First-principles data

Compound  Space group  Case  Theory  Remark  Result
trigonal SrGeSeO$_6$  P312  -  r2SCAN meta-GGA  -  number of 4s electrons per germanium atom in filled states 0.6; centre of gravity of the occupied Ge 4s states with respect to the top of the valence band -7.33 eV; number of 4p electrons per germanium atom in filled states 1.0; centre of gravity of the occupied Ge 4p states with respect to the top of the valence band -4.25 eV; number of 4p electrons per selenium atom in filled states 1.4; centre of gravity of the occupied Se 4p states with respect to the top of the valence band -5.82 eV
GdSi2  P6/mmm  -  r2SCAN meta-GGA  -  400–700 nm absorption cross section per volume of a sphere in water in the small-particle limit 14 μm²/μm³; 700–1350 nm absorption cross section per volume of a sphere in water in the small-particle limit 3.8 μm²/μm³
SrZn2Al3  P6/mmm  -  r2SCAN meta-GGA  -  V$_{zz}$ at the Sr nucleus 1.57 ×10²¹ V/m²; asymmetry parameter of the electric field gradient at Sr 0.00; Sr quadrupolar coupling constant C$_Q$ (absolute value) 11.6 MHz; highest NQR transition frequency for Sr 1.93 MHz; V$_{zz}$ at the Zn nucleus -4.37 ×10²¹ V/m²; asymmetry parameter of the electric field gradient at Zn 0.00
hexagonal SrAuAs  P-6m2  biaxial ε$_∥$ = +0.8%, (0001) plane  HSE06 hybrid DFT  -  electronic DOS in a window of about ±0.2 eV centered on the Fermi energy 0.025 states/eV per atom
antifluorite Rh$_2$As  -  -  r2SCAN meta-GGA  -  mean atomic volume 15.4 A^3/atom
tetragonal AgMg$_2$AlSe$_4$  I-42m  N incorporated on the Se sublattice ($\mathrm{N_{Se}}$)  r2SCAN+rVV10 with HSE06 band edges  further charges may be stable  full width at half maximum of the emission band at 300 K for electron capture at charge 0 0.33 eV
BaPdV2O8  P-3  -  r2SCAN meta-GGA  -  energy above the ground-state hull 23 meV per atom; cohesive energy (E$_{coh}$) 5.41 eV per atom; density ρ 4.62 g/cc
orthorhombic CsK$_2$H$_2$F  Immm  -  r2SCAN meta-GGA  -  mean atomic volume 25.0 A^3/atom
orthorhombic LaOS  Cmce  -  r2SCAN meta-GGA  -  V$_{zz}$ at the La nucleus 7.07 ×10²¹ V/m²; asymmetry parameter of the electric field gradient at La 0.46; La quadrupolar coupling constant C$_Q$ (absolute value) 35.2 MHz; highest NQR transition frequency for La 7.38 MHz; V$_{zz}$ at the O nucleus 0.85 ×10²¹ V/m²; asymmetry parameter of the electric field gradient at O 0.47
cubic LaPdCu$_4$  F-43m  -  r2SCAN meta-GGA  metallic, and in good metals electrons carry most of the heat  Wiedemann–Franz estimate of κ$_e$ at T = 300 K 23 W/mK; bulk-to-shear modulus ratio 2.94; longitudinal wave velocity 4.32 km/s; sound velocity v$_T$ (shear mode) 2.09 km/s; average acoustic velocity 2.35 km/s; Debye temperature T$_D$ 281 K; minimum phonon thermal conductivity 0.76 W/mK
Tutton salt K$_2$Zn(SeO$_4$)$_2$·6H$_2$O  -  -  r2SCAN meta-GGA  -  energy above the ground-state hull 0.0 meV per atom; cohesive energy (E$_{coh}$) 3.63 eV per atom; density ρ 2.60 g/cc
orthorhombic MnCo$_5$  Cmmm  -  r2SCAN meta-GGA  -  average QTAIM charge of Mn 0.50 e; average QTAIM charge of Co -0.10 e
tetragonal K$_2$MgSiS$_4$  I-42m  -  DFT-LDA  -  mean electronic dielectric constant ε$_∞$ 4.190; orientationally averaged refractive index in the long-wavelength limit 2.047; optical anisotropy Δn (n$_e$ − n$_o$) 0.104
tetragonal CdIn$_2$SnBr$_6$  P4mm  -  r2SCAN+rVV10 shifted to the HSE06 gap  -  computed optical absorption onset relative to E$_g$ 0.92 eV; direct optical absorption onset E$_{onset}$ at 10 μm⁻¹ 2.75 eV; 589 nm absorption coefficient due to k-conserving transitions 0.00 per μm; ideal PCE at 0.5 μm absorber thickness (direct transitions only) 6.3 %
cubic Ho$_4$IrIn  F-43m  -  r2SCAN meta-GGA  -  NN Ho–Ir separation 2.78 Å; shortest In–In distance 3.18 Å; NN Ho–In separation 3.21 Å
orthorhombic CrAsS$_3$  Pnma  T/K = 300  r2SCAN+rVV10  -  lattice contribution to the thermal conductivity parallel to a 2.3 W/mK; lattice contribution to the b-axis thermal conductivity 16 W/mK; κ$_L$,c 1.6 W/mK